MACE-MPA-0 (machine-learned potential) run on ScSbO4 [P21/c] finished: cell volume = 146.7 Å³, number of formula units Z = 2
r²SCAN run on Cs12Pd5C10 [R-3] finished: cell volume (hexagonal axes) = 2301 Å³, number of atoms in the cell = 81, volume per atom = 28.41 Å³
GGA-PBE run on ScInN2 [P4/mmm] finished: cell volume = 49.25 Å³, number of formula units Z = 1
BEEF-vdW run on Hf3PdCoPtAl3 [P-6] finished: cell volume (9 atoms) = 152.8 Å³
r²SCAN run on AcPdGe [P63/mmc] finished: cell volume = 149.5 Å³, number of atoms in the cell = 6, volume per atom = 24.92 Å³
r²SCAN run on Ba3Pt8Ag [R3m] finished: cell volume (hexagonal axes, 36 atoms) = 729.4 Å³
optB86b-vdW run on Sr2CN2BrI [Cm] finished: cell volume (14 atoms) = 349.1 Å³
LAK run on Sn2P2Se6 [P21/c] (remark: it relaxed far from the starting structure) finished: cell volume = 584.0 Å³, number of formula units Z = 2
HSE run on CsAg2Bi [Pmmn] finished: cell volume (Z = 2) = 282.2 Å³
GGA-PBEsol run on In2B2N2AsP [Pm] finished: cell volume = 113.9 Å³, number of atoms in the cell = 8
MS-B86bl run on TlKHgTe [F-43m] finished: cell volume = 569.0 Å³, number of formula units Z = 4
r2SCAN+D3(BJ)-ATM run on C20H14N2S6 [P21/c] finished: cell volume = 986.1 Å³, number of atoms in the cell = 84
MACE-MPA-0 (machine-learned potential) run on Al3PAsSb [P3m1] finished: cell volume = 145.2 Å³, number of atoms in the cell = 6
HSE run on HfNi6Al [P4/mmm] finished: cell volume (Z = 1) = 94.07 Å³
GGA-PBEsol run on Cd4MgZnS6 [P1] finished: cell volume (Z = 1) = 280.5 Å³
LDA run on TiSnSe4 [P2/c] finished: cell volume = 272.4 Å³, number of atoms in the cell = 12, volume per atom = 22.70 Å³